HSE06 gives the Vac_O defect in hexagonal calcium chloride hydroxide (space group P63mc) (remark: further charges may be stable) a transition level above valence band (+2/0) of 2.61 eV and a transition level below conduction band (+2/0) of 4.29 eV.

r2SCAN predicts that WCrSi4 (space group P4/mmm) has an elastic constant (C11) of 417 GPa, an elastic constant (C12) of 117 GPa, an elastic constant (C13) of 96.6 GPa, an elastic constant (C33) of 557 GPa, an elastic constant (C44) of 220 GPa and an elastic constant (C66) of 205 GPa.

r2SCAN predicts that the L21 Co2FeAl (111) surface (a half layer of Co termination above Al and, on the other side, a half layer of Co termination above Fe) has a mean surface energy of 2.90 J/m² and a mean tensile surface stress averaged over directions of 1.4 N/m.

PBEsol gives GaB3As3Bi (space group P3m1) a bulk modulus of 97 GPa.

r2SCAN gives tetragonal Ta2VMn3 (space group P4/mmm) a unscreened plasma energy of free electrons of 4.36 eV, a least unscreened plasma energy over polarisations of 4.31 eV, a lowest plasmon of 22.37 eV, a sunlight absorbed by an opaque piece of 41 %, a daylight through a 10 nm film of 10 % and a width of hyperbolic range of 0.00 eV.

HSE06 predicts that rhombohedral HgGaSbTe (space group R3m) has a calculated least direct gap of 0.15 eV, a density of 6.76 g/cm³ and an energy above competing phases of 11 meV/atom.

r2SCAN predicts that tetragonal Ca2NiPd4Ge3 (space group P-4m2) has a mean Bader basin volume (Ca) of 13.6 Å³, a mean Bader basin volume (Ni) of 14.8 Å³, a mean Bader basin volume (Pd) of 20.9 Å³ and a mean Bader basin volume (Ge) of 18.4 Å³.

r2SCAN+rVV10 gives triclinic C4H14MnN8O6 (space group P-1) an energy of formation of -0.54 eV/atom.